Simulation summary

## SrPd2CuGa4 (R-3m)
r²SCAN results
cell volume V (hexagonal axes, 24 atoms): 438.5 Å³

## FeCoTe2 (P-3m1)
SOGGA results
cell volume V: 65.50 Å³
number of formula units Z: 1